Calculated properties

Q: What does r2SCAN give for Sr₅CaSn₃ (#44)?
A: The net magnetic moment is 0.00 μB per formula unit.

Task: estimate the HSE06+D3 result for Te2SO7 (Pmn21).
Answer: net magnetic moment 0.00 μB per formula unit

Task: estimate the PBE result for CsFe₂S₂ (#139).
Answer: net magnetic moment 0.00 μB per formula unit

Q: What does r2SCAN give for MgCuSi (#129)?
A: The net magnetic moment is 0.00 μB per formula unit.

Q: What does PBEsol give for Cu2CoSnS4 (I-42m) (remark: not the ground state)?
A: The net magnetic moment is 2.62 μB per formula unit.

Task: estimate the r²SCAN+U result for YCr₂SbO₈ (#4).
Answer: net magnetic moment 2.00 μB per formula unit

Q: What does optB88-vdW give for IrMn₇ (#225)?
A: The net magnetic moment is 1.91 μB per formula unit.

Q: What does r2SCAN give for ThOs2Al2B (P4/mmm)?
A: The net magnetic moment is 0.00 μB per formula unit.

Q: What does optB86b-vdW give for Re₂Ga₃ (#139)?
A: The net magnetic moment is 0.00 μB per formula unit.

Task: estimate the r2SCAN result for SrNbWO₆ (#129).
Answer: net magnetic moment 0.00 μB per formula unit

Q: What does HSE06 give for PuOs₂Sn₂ (#139) (remark: doubtful: it relaxed to a cell whose proportions differ from the given one's by over 8%; another spin order may be lower)?
A: The net magnetic moment is 5.39 μB per formula unit.

Task: estimate the MS2 result for Mn2ZnAs2 (P-3m1) (remark: in its own antiferromagnetic order).
Answer: net magnetic moment 0.00 μB per formula unit

Q: What does r2SCAN give for Si₂CO₆ (#148)?
A: The net magnetic moment is 0.00 μB per formula unit.

Q: What does r²SCAN+rVV10 give for MnNi₂P (#63)?
A: The net magnetic moment is 0.00 μB per formula unit.

Task: estimate the PBE result for TiNbO₄ (#119).
Answer: net magnetic moment 0.63 μB per formula unit

Task: estimate the LDA result for half-Heusler MnPtSn (F-43m).
Answer: net magnetic moment 3.63 μB per formula unit